First-principles data

| compound | space group | functional | result |
|---|---|---|---|
| tetragonal KZr₄Ge₄Sb₂Te₂ | I4/mmm | r²SCAN+rVV10 | energy of formation -0.84 eV per atom |
| tetragonal Mn₆GePo₄ | P4/nmm | r²SCAN+rVV10 | shear modulus 16 GPa; Young's modulus 40 GPa |